DFT results

* SrZrP2O8 (P-3m1): r2SCANh+SOC unit cell volume 167.6 Å³, number of formula units Z 1, volume per atom 13.97 Å³
* Fe2ScSbS5 (P-1): r2SCAN+rVV10 unit cell volume (36 atoms) 793.4 Å³